Simulation summary

We ran r2SCAN on Al2 Co4 Fe1 Nb1 (No. 123) and found that its mass density is 7.36 g/cm3, its energy above the lowest-energy combination of other phases is 37 meV/atom, its crystal binding energy relative to isolated atoms is 5.04 eV per atom and its DOS(E_F) is 0.34 per eV per atom.